First-principles data

Sc4Rh7Sb6 (Im-3m); DFT (r2SCAN); V$_{zz}$ at the Sc nucleus 5.92 ×10²¹ V/m²; EFG asymmetry parameter η at the Sc site 0.00; Sc quadrupolar coupling constant C$_{Q}$ (absolute value) 31.5 MHz; highest ν$_{NQR}$(Sc) 6.75 MHz; V$_{zz}$ at the Sb nucleus 5.96 ×10²¹ V/m²; EFG asymmetry parameter η at the Sb site 0.00